Simulation summary

With r2SCAN, we obtain for RbPb2Nb3O10 in Pc an electrons' least distance to the next band, among the states near their edge of 0.02 eV, a holes' least distance to the next band, among the states near their edge of 0.00 eV, a distance from the electrons' edge to the other spin's of 0.00 eV and a distance from the holes' edge to the other spin's of 0.00 eV.